Simulation summary

According to AFQMC, wurtzite CdS in P63mc (on the r2SCAN+rVV10 structure) has a cohesive energy of 2.87 eV/atom. In the lab, it shows a cohesive energy of 2.84 eV per atom (heats of formation).